Computed values

| formula | space group | method | R at λ = 450 nm [%] | R at λ = 550 nm [%] | R at λ = 633 nm [%] | R at λ = 650 nm [%] |
|---|---|---|---|---|---|---|
| Al5Zn3La2 | P-4m2, #115 | r2SCAN meta-GGA | 58 | 63 | 63 | 63 |
| Pt2PdMg3 | P4/mmm, #123 | r2SCAN meta-GGA | 60 | 61 | 67 | 67 |
| CuBi4Te7 | P-3m1, #164 | r2SCAN+rVV10 | 68 | 63 | 63 | 63 |
| copper indium sulfide (CuInS2) | P3m1, #156 | r2SCAN meta-GGA | 29 | 29 | 26 | 26 |
| Sc2AgZn3 | Pmm2 | r2SCAN meta-GGA | 46 | 50 | 62 | 64 |
| La3Au2As4 | C2/m | r2SCAN+rVV10 | 46 | 44 | 45 | 45 |
| Ir5Sc6Ge | Immm, #71 | r2SCAN meta-GGA | 31 | 46 | 61 | 63 |
| IrNi3La3 | Cmcm, #63 | r2SCAN meta-GGA | 54 | 56 | 57 | 57 |
| Sr2Pd3AuZn4 | P-4m2 | r2SCAN meta-GGA | 56 | 68 | 71 | 72 |
| ScZn2Ge | P4/mmm | r2SCAN meta-GGA | 65 | 66 | 65 | 65 |
| MoIr3Al2 | P4/mmm | r2SCAN meta-GGA | 50 | 57 | 56 | 56 |
| Sc2Ru5B2As | P4/mbm | r2SCAN meta-GGA | 46 | 45 | 48 | 48 |
| Rh3In3Sn | R-3m | r2SCAN meta-GGA | 41 | 51 | 53 | 53 |
| Au2SrSb2 | P4/nmm, #129 | r2SCAN+rVV10 | 47 | 51 | 47 | 46 |
| BiZr7 | Fm-3m, #225 | r2SCAN meta-GGA | 55 | 53 | 55 | 55 |
| Ir2RuLa6Cl3 | C2/m, #12 | r2SCAN+rVV10 | 35 | 30 | 35 | 36 |
| GaCuY | Pnma, #62 | r2SCAN meta-GGA | 40 | 48 | 56 | 58 |
| NbAgS2 | P6_3/mmc, #194 | r2SCAN meta-GGA | 31 | 34 | 42 | 43 |
| Ba5Ge3F | I4/mcm, #140 | r2SCAN meta-GGA | 39 | 45 | 46 | 46 |
| BiGaPd6Ba2 | C2/m, #12 | r2SCAN meta-GGA | 54 | 53 | 51 | 50 |
| ordered Sr0.5Ca0.5Sn | Pmc2_1, #26 | r2SCAN meta-GGA | 42 | 48 | 48 | 46 |
| ScNb5 | Cmmm | r2SCAN meta-GGA | 50 | 55 | 65 | 67 |
| La2SrBaSe4 | P2/m, #10 | r2SCAN+rVV10 | 10 | 9 | 14 | 15 |
| Sn3Au4MgCa2 | P-4m2, #115 | r2SCAN meta-GGA | 52 | 49 | 55 | 54 |